r²SCAN with spin–orbit coupling run on NH4AgMoS4 [I-4], electrons (remark: The undoped crystal's own electrons and holes change the coefficient by 10 μV/K or more up to 10¹⁸ per cm³ at 900 K, and the second set's often at heavier doping and lower temperature too. Those values hang on the gap, and on giving electrons and holes the same relaxation time. r2SCAN usually makes a gap too narrow. HSE06 gives these bands a gap of 2.02 eV) finished: max. power factor/τ (Seebeck magnitude ≥ 100 μV/K, T = 300 K) = 8.7 ×10¹⁰ W/(m K² s)
r²SCAN with spin–orbit coupling run on MgCdO2 [Cm], holes finished: maximum power factor divided by relaxation time at 300 K = 16 ×10¹⁰ W/(m K² s), maximum power factor divided by relaxation time at 600 K = 22 ×10¹⁰ W/(m K² s), maximum power factor divided by relaxation time at 900 K = 30 ×10¹⁰ W/(m K² s)
r²SCAN with spin–orbit coupling run on orthorhombic Sn4Te3Se [Cmmm], p-type carriers (remark: The undoped crystal's own electrons and holes change the coefficient by 10 μV/K or more up to 10¹⁹ per cm³ at 300 K, up to 10¹⁹ at 600 K and up to 10²⁰ at 900 K, and the second set's often at heavier doping and lower temperature too. Those values, of which some even have their sign reversed, hang on the overlap, and on giving electrons and holes the same relaxation time. r2SCAN can close a real gap. HSE06 gives these bands no gap) finished: max. power factor/τ (Seebeck magnitude ≥ 100 μV/K, T = 600 K) = 73 ×10¹⁰ W/(m K² s)
r²SCAN with spin–orbit coupling run on tetragonal CuAl3P2Se2 [P-4m2], CB electrons (remark: The undoped crystal's own electrons and holes change the coefficient by 10 μV/K or more up to 10¹⁸ per cm³ at 900 K, and the second set's often at heavier doping and lower temperature too. Those values hang on the gap, and on giving electrons and holes the same relaxation time. r2SCAN usually makes a gap too narrow. HSE06 gives these bands a gap of 1.87 eV) finished: maximum power factor divided by relaxation time at 300 K = 7.3 ×10¹⁰ W/(m K² s), maximum power factor divided by relaxation time at 600 K = 21 ×10¹⁰ W/(m K² s), maximum power factor divided by relaxation time at 900 K = 37 ×10¹⁰ W/(m K² s)
HSE06 with spin–orbit coupling run on monoclinic KH4C2PO6 [P21], CB electrons (remark: The electrons are so heavy that they may hop rather than move in bands, which the calculation assumes) finished: maximum power factor divided by relaxation time at 300 K = 6.8 ×10¹⁰ W/(m K² s), maximum power factor divided by relaxation time at 600 K = 5.6 ×10¹⁰ W/(m K² s), maximum power factor divided by relaxation time at 900 K = 4.2 ×10¹⁰ W/(m K² s)
HSE06 with spin–orbit coupling run on rhombohedral caesium dichloroiodide (CsICl2) [R-3m], CB electrons finished: maximum power factor divided by relaxation time at 300 K = 28 ×10¹⁰ W/(m K² s), maximum power factor divided by relaxation time at 600 K = 51 ×10¹⁰ W/(m K² s), maximum power factor divided by relaxation time at 900 K = 52 ×10¹⁰ W/(m K² s)
r²SCAN with spin–orbit coupling run on monoclinic Al3AsTe3 [Cm], CB electrons (remark: The undoped crystal's own electrons and holes change the coefficient by 10 μV/K or more up to 10¹⁸ per cm³ at 900 K, and the second set's often at heavier doping and lower temperature too. Those values hang on the gap, and on giving electrons and holes the same relaxation time. r2SCAN usually makes a gap too narrow. HSE06 gives these bands a gap of 1.13 eV) finished: max. power factor/τ (Seebeck magnitude ≥ 100 μV/K, T = 300 K) = 9.8 ×10¹⁰ W/(m K² s), max. power factor/τ (Seebeck magnitude ≥ 100 μV/K, T = 600 K) = 32 ×10¹⁰ W/(m K² s)
r²SCAN with spin–orbit coupling run on orthorhombic CuTaS3 [Pnma], p-type carriers (remark: The undoped crystal's own electrons and holes change the coefficient by 10 μV/K or more up to 10¹⁹ per cm³ at 600 K and up to 10²⁰ at 900 K, and the second set's often at heavier doping and lower temperature too. Those values, of which some even have their sign reversed, hang on the gap, and on giving electrons and holes the same relaxation time. r2SCAN usually makes a gap too narrow) finished: maximum power factor divided by relaxation time at 300 K = 13 ×10¹⁰ W/(m K² s), maximum power factor divided by relaxation time at 600 K = 29 ×10¹⁰ W/(m K² s), maximum power factor divided by relaxation time at 900 K = 41 ×10¹⁰ W/(m K² s)
HSE06 run on tetragonal HoBi2O4Br [P4/mmm], p-type carriers finished: max. power factor/τ (Seebeck magnitude ≥ 100 μV/K, T = 300 K) = 10 ×10¹⁰ W/(m K² s)
r²SCAN with spin–orbit coupling run on monoclinic BaSe2F10 [C2/c], p-type carriers finished: maximum power factor divided by relaxation time at 300 K = 18 ×10¹⁰ W/(m K² s), maximum power factor divided by relaxation time at 600 K = 20 ×10¹⁰ W/(m K² s), maximum power factor divided by relaxation time at 900 K = 18 ×10¹⁰ W/(m K² s)
r²SCAN with spin–orbit coupling run on orthorhombic BaNb2O4 [Pbcm], p-type carriers (remark: The undoped crystal's own electrons and holes change the coefficient by 10 μV/K or more up to 10¹⁸ per cm³ at 900 K, and the second set's often at heavier doping and lower temperature too. Those values hang on the gap, and on giving electrons and holes the same relaxation time. r2SCAN usually makes a gap too narrow) finished: maximum power factor divided by relaxation time at 300 K = 3.0 ×10¹⁰ W/(m K² s), maximum power factor divided by relaxation time at 600 K = 7.8 ×10¹⁰ W/(m K² s), maximum power factor divided by relaxation time at 900 K = 14 ×10¹⁰ W/(m K² s)
HSE06 run on B1 thulium antimonide, p-type carriers finished: maximum power factor divided by relaxation time at 300 K = 0.18 ×10¹⁰ W/(m K² s), maximum power factor divided by relaxation time at 600 K = 0.79 ×10¹⁰ W/(m K² s), maximum power factor divided by relaxation time at 900 K = 1.7 ×10¹⁰ W/(m K² s)
r²SCAN with spin–orbit coupling run on Sr3Bi2 [R-3], electrons (remark: The undoped crystal's own electrons and holes change the coefficient by 10 μV/K or more up to 10¹⁸ per cm³ at 300 K, up to 10¹⁹ at 600 K and up to 10²⁰ at 900 K, and the second set's often at heavier doping and lower temperature too. Those values, of which some even have their sign reversed, hang on the gap, and on giving electrons and holes the same relaxation time. r2SCAN usually makes a gap too narrow. HSE06 gives these bands a gap of 0.25 eV) finished: max. power factor/τ (Seebeck magnitude ≥ 100 μV/K, T = 300 K) = 2.2 ×10¹⁰ W/(m K² s)
r²SCAN with spin–orbit coupling run on LiTa3O8 [P21/c], electrons finished: maximum power factor divided by relaxation time at 300 K = 5.4 ×10¹⁰ W/(m K² s), maximum power factor divided by relaxation time at 600 K = 8.0 ×10¹⁰ W/(m K² s), maximum power factor divided by relaxation time at 900 K = 9.0 ×10¹⁰ W/(m K² s)
r²SCAN with spin–orbit coupling run on orthorhombic Ag2SnSe2S [Cmc21], p-type carriers (remark: The undoped crystal's own electrons and holes change the coefficient by 10 μV/K or more up to 10¹⁸ per cm³ at 300 K, up to 10¹⁹ at 600 K and up to 10²⁰ at 900 K, and the second set's often at heavier doping and lower temperature too. Those values, of which some even have their sign reversed, hang on the gap, and on giving electrons and holes the same relaxation time. r2SCAN usually makes a gap too narrow. HSE06 gives these bands a gap of 0.80 eV) finished: max. power factor/τ (Seebeck magnitude ≥ 100 μV/K, T = 300 K) = 9.5 ×10¹⁰ W/(m K² s)
HSE06 with spin–orbit coupling run on tetragonal actinium oxybromide (AcOBr) [P4/nmm], CB electrons finished: max. power factor/τ (Seebeck magnitude ≥ 100 μV/K, T = 600 K) = 8.6 ×10¹⁰ W/(m K² s), max. power factor/τ (Seebeck magnitude ≥ 100 μV/K, T = 900 K) = 18 ×10¹⁰ W/(m K² s)
HSE06 with spin–orbit coupling run on orthorhombic RhAsS [Pca21], CB electrons finished: max. power factor/τ (Seebeck magnitude ≥ 100 μV/K, T = 300 K) = 18 ×10¹⁰ W/(m K² s)
HSE06 with spin–orbit coupling run on monoclinic Na2MgSi5O12 [P2/c], CB electrons finished: maximum power factor divided by relaxation time at 300 K = 2.8 ×10¹⁰ W/(m K² s), maximum power factor divided by relaxation time at 600 K = 7.5 ×10¹⁰ W/(m K² s), maximum power factor divided by relaxation time at 900 K = 14 ×10¹⁰ W/(m K² s)
HSE06 with spin–orbit coupling run on Na2ZnS2 [Ibam], electrons finished: maximum power factor divided by relaxation time at 300 K = 2.1 ×10¹⁰ W/(m K² s), maximum power factor divided by relaxation time at 600 K = 5.8 ×10¹⁰ W/(m K² s), maximum power factor divided by relaxation time at 900 K = 10 ×10¹⁰ W/(m K² s)
HSE06 with spin–orbit coupling run on luzonite-type InGa3P4 [P-43m], electrons finished: max. power factor/τ (Seebeck magnitude ≥ 100 μV/K, T = 300 K) = 18 ×10¹⁰ W/(m K² s), max. power factor/τ (Seebeck magnitude ≥ 100 μV/K, T = 600 K) = 68 ×10¹⁰ W/(m K² s)
r²SCAN with spin–orbit coupling run on beta-cesium lead tribromide, p-type carriers finished: maximum power factor divided by relaxation time at 300 K = 1.7 ×10¹⁰ W/(m K² s), maximum power factor divided by relaxation time at 600 K = 5.8 ×10¹⁰ W/(m K² s), maximum power factor divided by relaxation time at 900 K = 12 ×10¹⁰ W/(m K² s)
HSE06 with spin–orbit coupling run on rhombohedral RbTlO2 [R-3m], p-type carriers finished: maximum power factor divided by relaxation time at 300 K = 45 ×10¹⁰ W/(m K² s), maximum power factor divided by relaxation time at 600 K = 66 ×10¹⁰ W/(m K² s), maximum power factor divided by relaxation time at 900 K = 70 ×10¹⁰ W/(m K² s)
r²SCAN with spin–orbit coupling run on tetragonal K3PtH5 [P4/mbm], CB electrons finished: maximum power factor divided by relaxation time at 300 K = 18 ×10¹⁰ W/(m K² s), maximum power factor divided by relaxation time at 600 K = 30 ×10¹⁰ W/(m K² s), maximum power factor divided by relaxation time at 900 K = 35 ×10¹⁰ W/(m K² s)
r²SCAN with spin–orbit coupling run on rhombohedral ZnAlPS [R3m], CB electrons finished: maximum power factor divided by relaxation time at 300 K = 10 ×10¹⁰ W/(m K² s), maximum power factor divided by relaxation time at 600 K = 29 ×10¹⁰ W/(m K² s), maximum power factor divided by relaxation time at 900 K = 56 ×10¹⁰ W/(m K² s)